DFT results

| formula | symmetry | system | theory | remark | result |
|---|---|---|---|---|---|
| Bi₃SbS₆ | No. 11 | - | r2SCAN+rVV10 shifted to the HSE06 gap | - | theoretical E_onset − E_g 0.21 eV; photon energy hν at the 10 per micron onset of direct absorption 2.31 eV; coefficient of direct absorption for 589 nm light 4.4 per μm; ideal PCE at 0.5 μm absorber thickness (direct transitions only) 24.8 % |
| chalcopyrite GaCuTe₂ | No. 122 | Si atom occupying a Ga lattice site (Si_Ga), in the growth that favours it most | r2SCAN+rVV10 with HSE06 band edges | further charges may be stable | formation energy (E_F = E_g/2) 0.82 eV |